Formula, Space group, Method, Mean Bader charge (Sc) [e], Mean Bader charge (Mg) [e], Mean Bader charge (Ga) [e]
Ga3 Mg1 Sc2, Fmmm, r2SCAN, 1.32, 1.45, -1.37